Simulation summary

r²SCAN run on Y2OSe2 (C2/m) finished: total magnetic moment = 0.00 μB/formula unit
r²SCAN run on Mg2Pd5CdPb2 (R3m) finished: net magnetisation per formula unit = 0.00 μB
r²SCAN run on MnNiRhAl2 (I4mm) (remark: the magnetic order is undecided) finished: magnetic moment per formula unit = 3.94 μB
r2SCAN+U run on double perovskite Ca2CrTaO6 finished: net magnetic moment = 0.00 μB per formula unit
r²SCAN run on Mo3Ga2N2 (P-6m2) finished: total spin moment = 0.00 μB/formula unit
PBE+D3(BJ) run on WReS3Se (P3m1) finished: net magnetic moment = 0.22 μB/formula unit
r2SCAN+rVV10 run on TlSnI3 (Cmcm) finished: total moment μ_tot = 0.00 μB per formula unit
rev-vdW-DF2 run on Ta5VPtSb (Pmm2) (remark: another spin order may be lower) finished: net magnetic moment = 1.20 μB per formula unit
r²SCAN run on Fe3Co3Sn2 (Pmmm) finished: total magnetic moment = 12.39 μB per formula unit
r²SCAN run on MgNi2O3(O2) (Cmcm) (remark: the magnetic order is undecided) finished: magnetic moment = 3.39 μB/formula unit
RPBE run on MnRuO3 (R3c) (remark: doubtful; another spin order may be lower) finished: total magnetic moment = 3.0 μB per formula unit
r²SCAN run on Ca15CrS16 (I4/mmm) (remark: the magnetic order is undecided) finished: total spin moment = 4.00 μB/formula unit
BEEF-vdW run on VMnS4 (P-1) (remark: another spin order may be lower) finished: total magnetic moment = 3.99 μB/formula unit
HSE06 run on In2WO6 (P321) finished: total magnetic moment per formula unit = 0.00 μB
r²SCAN run on HfMnSi (Pnma) finished: magnetic moment per formula unit = 0.00 μB
r2SCAN+rVV10 run on MgV2Se4 (C2/m) finished: total spin moment = 4.00 μB per formula unit